First-principles data

Formula  Symmetry  Functional  Result
CuSc4AlTe8  P-42m  HSEsol  cell volume (Z = 1) 475.5 Å³
MgCu2O3 (magnesium copper oxide)  P3m1, no. 156  DFT (PBE)  cell volume (Z = 2) 142.7 Å³